DFT results

r²SCAN+rVV10 gives a WSi2N4/ZrNCl heterobilayer an interface binding energy of 17.3 meV/Å^2, an interlayer distance d of 3.25 Å and a potential step due to the interface dipole of 0.00748 eV.